First-principles data

## monoclinic MnRhZn [Cm, No. 8]
DFT-r2SCAN results
net magnetic moment μ: 0.00 μB per atom

## tetragonal SrO2(001) on a monoclinic TaON(100) substrate
r2SCAN+rVV10 with HSE06 band edges results
band offset VBM(SrO2) − VBM(TaON): -1.60 eV
band offset CBM(SrO2) − CBM(TaON): 0.0283 eV

## hexagonal Zr9Mo4Rh [P63/mmc, No. 194]
DFT-r2SCAN results
density of states at the Fermi level: 0.89 per eV per atom

## monoclinic CaY3Pt4 [Pm, No. 6]
DFT-r2SCAN results
imaginary part of the dielectric constant due to interband transitions at 3 eV: 15
imaginary part of the dielectric constant due to interband transitions at 5 eV: 7.4